Computed values

Crystal  Space group  Theory  Remark  Energy relative to the Imm2 order [meV/atom]
Y2Sc2InN5  C2  WC  doubtful: it includes the strain energy of another functional's geometry  -5.677